First-principles data

- Cs₂CuCl₄ (Pnma): vdW-DF3-opt2 elastic constant C33 28.7 GPa, elastic constant C44 2.0 GPa, elastic constant C66 4.5 GPa
- AgPb₂Br₅ (C2/c), conduction-band electrons: r2SCAN with spin–orbit coupling Seebeck coefficient at 300 K (doping 1e+18 per cm³) -645 μV/K, Seebeck coefficient at 300 K (doping 1e+19 per cm³) -446 μV/K, Seebeck coefficient at 300 K (doping 1e+20 per cm³) -249 μV/K, Seebeck coefficient at 300 K (doping 1e+21 per cm³) -69 μV/K